SrScIrO6 [P312] / r²SCAN / site-projected magnetic moment of Ir 0.79 Bohr magnetons / site-projected magnetic moment of O 0.11 Bohr magnetons
Mn₂FeF₈ [I4̄2m] / r2SCAN+U / site-projected magnetic moment of Mn 3.77 Bohr magnetons / site-projected magnetic moment of Fe -3.97 Bohr magnetons
CrMn2Rh [P4/mmm] / r²SCAN / site-projected magnetic moment of Cr -3.23 Bohr magnetons / site-projected magnetic moment of Mn 3.76 Bohr magnetons / site-projected magnetic moment of Rh 0.63 Bohr magnetons
FePd₃Pt₄ [C2/m] / r²SCAN / site-projected magnetic moment of Fe 3.49 Bohr magnetons